First-principles data

orthorhombic platinum osmium oxide PtOsO4 (Cmmm) / r2SCAN / net moment: 0.00 μB/formula unit
orthorhombic intermetallic La4In3Sn (Pmm2) / r2SCAN / net moment: 1.6 μB/formula unit
stannite-type copper magnesium tin selenide / r2SCAN / net moment: 0.00 μB/formula unit
HfMoMn (Imma) / r2SCAN / net moment: 0.00 μB/formula unit
orthorhombic rubidium thallium niobium oxide RbTl2NbO4 (Imm2) / r2SCAN+rVV10 / net moment: 0.00 μB/formula unit
tetragonal strontium neodymium nickel oxide SrNdNiO4 (I4mm) / PBE (remark: 4f moments left out) / net moment: 0.00 μB/formula unit
tetragonal intermetallic Ni2Be2Al (I4/mmm) / r2SCAN / net moment: 0.00 μB/formula unit
cubic sodium auride (Fm-3m) / r2SCANh / net moment: 0.00 μB/formula unit
orthorhombic intermetallic Al5CoPd3Pt (Pmm2) / PBEsol / net moment: 0.39 μB/formula unit
tetragonal intermetallic CoNiAgAl3 (P4mm) / PBEsol / net moment: 0.44 μB/formula unit
hexagonal calcium iridium boride CaIr2B (P6222) / PBE / net moment: 0.00 μB/formula unit
Ba2PdTaO6 (Fm-3m) / r2SCAN / net moment: 0.00 μB/formula unit
InAlP2 (P-4m2) / r2SCAN+rVV10 / net moment: 0.00 μB/formula unit
rhombohedral scandium boride Sc9B (R-3m) / r2SCAN (remark: the magnetic order is undecided) / net moment: 0.00 μB/formula unit
tetragonal chromium niobate (I-4m2) / LDA / net moment: 2.92 μB/formula unit
orthorhombic intermetallic CuZnIn (Imma) / r2SCAN+rVV10 / net moment: 0.00 μB/formula unit
orthorhombic Y2ZnGeO6 (Pca21) / r2SCAN / net moment: 0.00 μB/formula unit
triclinic zinc orthovanadate (P-1) / r2SCAN / net moment: 0.00 μB/formula unit
orthorhombic Y2CoNi3Si2Ge2 (I212121) / PBEsol (remark: another spin order may be lower) / net moment: 0.54 μB/formula unit
tetragonal niobium dioxide bromide (P4/nmm) / r2SCAN+rVV10 / net moment: 0.00 μB/formula unit
tetragonal calcium magnesium cobalt nitride CaMgCo2N2 (P-4m2) / PBEsol / net moment: 0.00 μB/formula unit
monoclinic Te3Se (C2/m) / rev-vdW-DF2 / net moment: 0.00 μB/formula unit
monoclinic Ag2TiNb2O6F4 (Pc) / r2SCAN / net moment: 0.00 μB/formula unit
monoclinic calcium hafnium nitride CaHf4N6 (C2) / r2SCAN / net moment: 0.00 μB/formula unit